{"compound": "PbRu2O6", "space_group": "P-31m", "system": "double counting: following, bands: r2scan, kelvin: 600, wavelength: 633", "method": "r2SCAN+DMFT at 600 K with no U on the anions", "remark": "as a metal, which may be false", "paramagnetic band gap in the DMFT optical calculation [eV]": 0.0, "DMFT-calculated reflectivity R at λ = 633 nm [%]": 28, "α(633 nm) from DMFT [per μm]": 28.3, "DMFT optical spectral weight below 0.5 eV relative to band theory [%]": 105, "fraction of incident solar energy absorbed by the flat metal surface in DMFT [%]": 61, "light transmittance τv (metal film, thickness 10 nm, DMFT) [%]": 59}